Calculated properties

tetragonal Sr<sub>4</sub>Sb<sub>2</sub>N (I4/mmm); r2SCAN+rVV10; spectral reflectance R(λ) at 450 nm 27 %; spectral reflectance R(λ) at 550 nm 20 %; spectral reflectance R(λ) at 633 nm 16 %; spectral reflectance R(λ) at 650 nm 15 %
tetragonal CaNiCuAs<sub>2</sub> (I-4m2); r2SCAN; spectral reflectance R(λ) at 450 nm 39 %; spectral reflectance R(λ) at 550 nm 45 %; spectral reflectance R(λ) at 633 nm 50 %; spectral reflectance R(λ) at 650 nm 50 %
triclinic Ca<sub>2</sub>In<sub>5</sub>Sn<sub>5</sub> (P-1); r2SCAN; spectral reflectance R(λ) at 450 nm 74 %; spectral reflectance R(λ) at 550 nm 76 %; spectral reflectance R(λ) at 633 nm 76 %; spectral reflectance R(λ) at 650 nm 76 %
tetragonal La<sub>2</sub>Pd<sub>2</sub>Zn (P4/mbm); r2SCAN; spectral reflectance R(λ) at 450 nm 44 %; spectral reflectance R(λ) at 550 nm 53 %; spectral reflectance R(λ) at 633 nm 60 %; spectral reflectance R(λ) at 650 nm 61 %
orthorhombic Sc<sub>3</sub>Zn<sub>8</sub> (Immm); r2SCAN; spectral reflectance R(λ) at 450 nm 48 %; spectral reflectance R(λ) at 550 nm 45 %; spectral reflectance R(λ) at 633 nm 54 %; spectral reflectance R(λ) at 650 nm 56 %
Rh2CdIn (Fm-3m); r2SCAN; spectral reflectance R(λ) at 450 nm 50 %; spectral reflectance R(λ) at 550 nm 54 %; spectral reflectance R(λ) at 633 nm 57 %; spectral reflectance R(λ) at 650 nm 57 %
orthorhombic Ca<sub>2</sub>Pt<sub>5</sub>Be<sub>4</sub> (Fmmm); r2SCAN; spectral reflectance R(λ) at 450 nm 60 %; spectral reflectance R(λ) at 550 nm 65 %; spectral reflectance R(λ) at 633 nm 66 %; spectral reflectance R(λ) at 650 nm 67 %
cubic CaLaMgZn (F-43m); r2SCAN; spectral reflectance R(λ) at 450 nm 53 %; spectral reflectance R(λ) at 550 nm 68 %; spectral reflectance R(λ) at 633 nm 59 %; spectral reflectance R(λ) at 650 nm 58 %
Y4Ru3Cu (P4/mmm); r2SCAN; spectral reflectance R(λ) at 450 nm 44 %; spectral reflectance R(λ) at 550 nm 50 %; spectral reflectance R(λ) at 633 nm 55 %; spectral reflectance R(λ) at 650 nm 56 %
orthorhombic Y<sub>3</sub>Zn<sub>2</sub>In<sub>9</sub> (Immm); r2SCAN; spectral reflectance R(λ) at 450 nm 66 %; spectral reflectance R(λ) at 550 nm 65 %; spectral reflectance R(λ) at 633 nm 65 %; spectral reflectance R(λ) at 650 nm 66 %
tetragonal Th<sub>5</sub>Sc<sub>3</sub> (P4/mmm); r2SCAN; spectral reflectance R(λ) at 450 nm 76 %; spectral reflectance R(λ) at 550 nm 73 %; spectral reflectance R(λ) at 633 nm 72 %; spectral reflectance R(λ) at 650 nm 72 %
orthorhombic Sr<sub>2</sub>Pd<sub>4</sub>Si<sub>3</sub> (Cmce); r2SCAN; spectral reflectance R(λ) at 450 nm 44 %; spectral reflectance R(λ) at 550 nm 52 %; spectral reflectance R(λ) at 633 nm 60 %; spectral reflectance R(λ) at 650 nm 59 %